Formula & Symmetry & System & Theory & Remark & Result \\
\hline
Sr$_{6}$YAl(BO$_{3}$)$_{6}$ & #148 & small electron polaron & r2SCAN meta-GGA & - & self-trapping energy 1.00 eV; level depth from the CBM (E$_{CBM}$ − E) 3.23 eV; energy cost of the lattice distortion 2.23 eV; hopping activation energy E$_{a}$ 0.75 eV \\
Ba2Ti4O9F2 & C2/m & self-trapped electron & r2SCAN meta-GGA & - & self-trapping energy 0.30 eV; level depth from the CBM (E$_{CBM}$ − E) 1.10 eV; energy cost of the lattice distortion 0.80 eV \\
silver indium tungsten oxide AgInW$_{2}$O$_{8}$ & #13 & small electron polaron & r2SCAN meta-GGA & - & self-trapping energy 0.41 eV; level depth from the CBM (E$_{CBM}$ − E) 1.10 eV; energy cost of the lattice distortion 0.69 eV; hopping activation energy E$_{a}$ 0.08 eV \\
Ag2GeS3 & Cmc21 & self-trapped electron & r2SCAN meta-GGA & no self-trapped carrier was found & self-trapping energy 0.00 eV \\
magnesium arsenide MgAs$_{4}$ & #92 & hole self-trapping & r2SCAN meta-GGA & no self-trapped carrier was found & self-trapping energy 0.00 eV \\
SrCa3Te4 & Cmmm & self-trapped hole & r²SCAN+rVV10 & no self-trapped carrier was found & self-trapping energy 0.00 eV \\
KTbS2 & R-3m & self-trapped electron & r²SCAN+rVV10 & no self-trapped carrier was found & self-trapping energy 0.00 eV \\
rock salt YN & - & hole self-trapping & r2SCAN meta-GGA & no self-trapped carrier was found & self-trapping energy 0.00 eV \\
Li$_{2}$Pt(IO$_{3}$)$_{6}$ & #143 & small electron polaron & r2SCAN meta-GGA & - & self-trapping energy 0.83 eV; level depth from the CBM (E$_{CBM}$ − E) 1.86 eV; energy cost of the lattice distortion 1.03 eV; hopping activation energy E$_{a}$ 0.43 eV \\
Ca$_{4}$(CN$_{2}$)N$_{2}$ & #62 & hole self-trapping & r2SCAN meta-GGA & - & self-trapping energy 0.31 eV; energy level above the valence band maximum 0.84 eV; energy cost of the lattice distortion 0.53 eV; hopping activation energy E$_{a}$ 0.09 eV \\
ordered Cd$_{0.8}$Zn$_{0.2}$Te & #160 & hole self-trapping & r²SCAN+rVV10 & no self-trapped carrier was found & self-trapping energy 0.00 eV \\
In$_{2}$Te$_{2}$Se & #9 & hole self-trapping & r²SCAN+rVV10 & no self-trapped carrier was found & self-trapping energy 0.00 eV \\